{"formula": "PdTi2Ge2", "sg": "P4/mbm", "case": "(100) surface, 12.8 Å film", "xc": "optB88-vdW", "E_vac − E_F [eV]": 3.6}
{"formula": "NaMgP", "sg": "P4/nmm, tetragonal", "xc": "M05", "calculated smallest valence-to-conduction band gap at the same k-point [eV]": 3.356}
{"formula": "La3ScH4I8", "sg": "Imm2, orthorhombic", "xc": "HSE06+D3", "D_calc [g cm⁻³]": 5.313, "mean NN distance [Å]": 2.721, "a-axis lattice constant [Å]": 4.115, "b lattice parameter [Å]": 31.62, "c-axis lattice parameter [Å]": 7.115, "La–neighbour distance averaged over the 3 closest atoms [Å]": 2.413}
{"formula": "TiCoNiSi", "sg": "F-43m, cubic", "xc": "r2SCAN", "N(E_F) [per eV per atom]": 0.40}
{"formula": "KHgUBr6", "sg": "P-31c", "xc": "r²SCAN+U", "atomic volume [Å3/atom]": 43}
{"formula": "CaAlSiN3", "sg": "P2_1, monoclinic", "case": "300 K", "xc": "r2SCAN", "median MFP of heat-carrying phonons [nm]": 210, "median speed of heat-carrying phonons [km/s]": 5.2, "κ-weighted median phonon relaxation time [ps]": 26}
{"formula": "amorphous Si93Ca7 oxynitride with 51% N", "xc": "r²SCAN with HSE06's shift", "remark": "a learned potential made the glass", "calculated Tauc optical gap [eV]": 5.148, "real part of the refractive index at 633 nm": 1.778}
{"formula": "LaCo2Ga", "sg": "R-3m, rhombohedral", "xc": "r²SCAN+SOC", "m_orb(Co) for M ∥ c [μ_B]": 0.058, "orbital contribution to the Co magnetic moment with spins oriented along the a axis [μ_B]": 0.078}
{"formula": "MgZnSe2", "sg": "Pmma, orthorhombic", "xc": "r2SCAN", "softest optical mode frequency at q = 0 (negative if unstable) [cm⁻¹]": 36.41, "lattice thermal conductivity (κ_xx + κ_yy + κ_zz)/3 at 300 K [W/m-K]": 3.550, "average κ_L at 300 K (isotopically pure) [W/m-K]": 3.632}
{"formula": "orthorhombic KSCN", "xc": "r2SCAN", "formation enthalpy [eV atom⁻¹]": -0.5, "observed": "formation enthalpy = -200.2 kJ/mol, or -0.5187 eV/atom (298 K)"}
{"formula": "BaAc2BeS5", "sg": "I4/mcm, tetragonal", "xc": "r2SCAN", "DOS effective mass m_d* of the conduction band [m_e]": 0.70, "effective DOS N_c (T = 300 K) [cm⁻³]": 1.5e+19, "CB1–CB2 separation [eV]": 0.27, "hole mass [m_e]": 0.88, "valence band DOS mass [m_e]": 1.6, "N_V (300 K) [cm⁻³]": 4.9e+19}
{"formula": "ScMn6Sn4Ge2", "sg": "P6/mmm, hexagonal", "xc": "r2SCAN", "atomic volume [Å3/atom]": 17}
{"formula": "TiNbSb", "sg": "I4mm, tetragonal", "xc": "MACE-MPA-0 (machine-learned potential)", "softest optical mode frequency at q = 0 (negative if unstable) [cm⁻¹]": 138.0}
{"formula": "Sr2MgH6", "sg": "P-3m1, trigonal", "case": "hole carriers", "xc": "r²SCAN+SOC", "Seebeck coefficient at 900 K and a carrier concentration of 1e+18 cm⁻³ [uV/K]": 730, "Seebeck coefficient at 900 K and a carrier concentration of 1e+19 cm⁻³ [uV/K]": 532, "Seebeck coefficient at 900 K and a carrier concentration of 1e+20 cm⁻³ [uV/K]": 335, "Seebeck coefficient at 900 K and a carrier concentration of 1e+21 cm⁻³ [uV/K]": 147}
{"formula": "Nb2Mn21B6", "sg": "Fm-3m, cubic", "xc": "r2SCAN", "Nb 4d partial density of states at the Fermi level per eV per Nb atom": 0.51, "Mn 3d partial density of states at the Fermi level per eV per Mn atom": 0.66, "B 2p partial density of states at the Fermi level per eV per B atom": 0.11}
{"formula": "MgMn4O8", "sg": "Imm2, orthorhombic", "xc": "r²SCAN+U", "net magnetization [Bohr magnetons per atom]": 0.5}
{"formula": "SrCu3S3", "sg": "R-3, rhombohedral", "xc": "r2SCAN", "strontium electric field gradient (V_zz) [×10²¹ V/m²]": -3.45, "η_Q(Sr)": 0.00, "magnitude of C_Q(Sr) [MHz]": 25.4, "highest NQR transition frequency for Sr [MHz]": 4.24, "copper electric field gradient (V_zz) [×10²¹ V/m²]": 1.29, "η_Q(Cu)": 0.30}
{"formula": "Co4Mn3Fe", "sg": "Im-3m, cubic", "xc": "r2SCAN", "single-crystal elastic constant C13 [GPa]": 146.9, "single-crystal elastic constant C33 [GPa]": 326.6, "single-crystal elastic constant C44 [GPa]": 142.7, "maximum spin magnetic moment on a single atom [μ_B]": 3.073, "Hill-averaged Poisson ratio": 0.259, "polycrystalline longitudinal sound velocity [km/s]": 6.644}
{"formula": "MgInGaSe4", "sg": "I-4", "case": "at 600 K", "xc": "r²SCAN+rVV10", "a-axis κ_ph within one 100 nm crystallite [W/m-K]": 1.3, "single-grain lattice thermal conductivity κ_l (b axis, 100 nm grain) [W/m-K]": 1.3, "lattice thermal conductivity along the c axis within a single 100 nm grain [W/m-K]": 2.0}
{"formula": "Ca2TiReO6", "sg": "P2_1/c, monoclinic", "xc": "r2SCAN", "D_calc [g cm⁻³]": 5.96, "energy relative to competing phases [meV atom⁻¹]": 15}
{"formula": "(11-20) KOsF6 surface", "sg": "R-3, rhombohedral", "xc": "HSE06, as a correction to r²SCAN+rVV10", "surface ionisation potential at the HSE06 level [eV]": 9.17}
{"formula": "ScPt2Cu", "sg": "P4/mmm, tetragonal", "xc": "r2SCAN", "DOS at the Fermi level (SOC included) [per eV per atom]": 0.17, "spin-orbit-corrected cohesive energy E_coh [eV atom⁻¹]": 5.48}
{"formula": "Mg2Si2AsP3", "sg": "C2", "xc": "r2SCAN", "bulk modulus [GPa]": 76}
{"formula": "Sc5SeS4", "sg": "Immm, orthorhombic", "xc": "r2SCAN", "atomic volume [Å3/atom]": 18}